Simulation summary

Fe3GeS4O (P-6m2) by PBE → volume of the unit cell (9 atoms) 153.4 Å³
tetragonal PbBiO$_2$I (I4mm, no. 107) by r2SCAN+rVV10 → volume of the unit cell (Z = 2) 220.9 Å³, volume per atom 22.09 Å³
Ag2InAsS4 (Aem2) by PBEsol → volume of the unit cell (Z = 4) 739.7 Å³
MgSc2SiN4 (I-42m) by LDA → volume of the unit cell (16 atoms) 194.8 Å³, volume per atom 12.18 Å³
hexagonal ScHf$_3$ (P6$_3$/mmc, no. 194) by PBE → volume of the unit cell (8 atoms) 181.8 Å³, volume per atom 22.73 Å³
orthorhombic LiTi$_{63}$ (Fmm2, no. 42) by r2SCAN → volume of the unit cell 4424 Å³, number of formula units Z 4, volume per atom 17.28 Å³
hexagonal Nb$_3$AsTe$_3$ (P6$_3$/m, no. 176) by r2SCAN+rVV10 → volume of the unit cell (14 atoms) 336.3 Å³, volume per atom 24.02 Å³
rhombohedral MgLaAg$_2$ (R$\bar{3}$m, no. 166) by mBEEF → volume of the unit cell (hexagonal axes, 12 atoms) 287.7 Å³, volume per atom 23.97 Å³
tetragonal LuB$_4$ (P4/mbm, no. 127) by r2SCAN → volume of the unit cell (Z = 4) 195.0 Å³, volume per atom 9.750 Å³
Mg3LaZr2 (P4/mmm) by r2SCAN → volume of the unit cell (Z = 1) 147.2 Å³
trigonal Ca$_2$SF$_2$ (P$\bar{3}$m1, no. 164) by r2SCAN → volume of the unit cell 86.30 Å³, number of atoms in the cell 5
Ag2SnSTe2 (P3m1) by HSE06 → volume of the unit cell 146.4 Å³, number of atoms in the cell 6, volume per atom 24.39 Å³
monoclinic Pr$_2$(HPO$_3$)$_3$·H$_2$O (P2$_1$/c, no. 14) by r2SCAN → volume of the unit cell 967.2 Å³, number of formula units Z 4
anti-CdI2-type Ti$_2$O (P$\bar{3}$m1, no. 164) by LDA → volume of the unit cell (Z = 1) 34.69 Å³
TiPdNiSn (F-43m) by r2SCAN+rVV10 → volume of the unit cell (Z = 4) 242.9 Å³, volume per atom 15.18 Å³
rhombohedral NaScPb$_2$O$_6$ (R3, no. 146) by vdW-DF-C09 → volume of the unit cell (hexagonal axes) 408.2 Å³, number of formula units Z 3
rhombohedral SnSi$_3$O$_8$ (R3m, no. 160) by PBEsol → volume of the unit cell (hexagonal axes, 36 atoms) 710.1 Å³
LaFeRuSi2 (I-4m2) by r2SCAN → volume of the unit cell 173.8 Å³, number of formula units Z 2
cubic Ru$_3$Ga (Fm$\bar{3}$m, no. 225) by SevenNet-l3i5 (machine-learned potential) → volume of the unit cell (16 atoms) 227.1 Å³
monoclinic La$_2$CuMnO$_6$ (C2/m, no. 12) by r2SCAN+U → volume of the unit cell 236.4 Å³, number of atoms in the cell 20
tetragonal LaAg$_4$In$_2$ (I4/mmm, no. 139) by r2SCAN → volume of the unit cell 299.0 Å³, number of atoms in the cell 14
Na2MgO2 (P-3m1) by PBE → volume of the unit cell (5 atoms) 75.70 Å³, volume per atom 15.14 Å³
orthorhombic Ni$_3$Cu$_2$Ga (Cmmm, no. 65) by r2SCAN → volume of the unit cell (12 atoms) 134.3 Å³, volume per atom 11.19 Å³
trigonal Zn$_2$SbBr (P3m1, no. 156) by PBE → volume of the unit cell 123.6 Å³, number of atoms in the cell 4
hexagonal Hf$_4$AuHgC$_2$ (P$\bar{6}$m2, no. 187) by TM → volume of the unit cell 131.7 Å³, number of formula units Z 1
tetragonal NaLiTlBi (P4/nmm, no. 129) by r2SCAN → volume of the unit cell 203.9 Å³, number of formula units Z 2, volume per atom 25.49 Å³
cubic Bi$_3$AlO (Pm$\bar{3}$m, no. 221) by MACE-MPA-0 (machine-learned potential) → volume of the unit cell (5 atoms) 130.1 Å³, volume per atom 26.01 Å³
monoclinic Rb$_2$Ti$_2$Se$_5$ (C2/m, no. 12) by r2SCAN+rVV10 → volume of the unit cell 565.2 Å³, number of atoms in the cell 18, volume per atom 31.40 Å³
orthorhombic SrZn$_2$In (Pmma, no. 51) by r2SCAN → volume of the unit cell 185.1 Å³, number of atoms in the cell 8, volume per atom 23.14 Å³
monoclinic In$_2$AlN$_2$P (Pm, no. 6) by PBEsol → volume of the unit cell (Z = 2) 196.2 Å³
monoclinic Ba$_6$P$_2$SBr$_2$ (C2/m, no. 12) by r2SCAN+rVV10 → volume of the unit cell (Z = 2) 849.9 Å³, volume per atom 38.63 Å³
trirutile MgSb$_2$O$_6$ by r2SCAN → volume of the unit cell (18 atoms) 201.8 Å³, volume per atom 11.21 Å³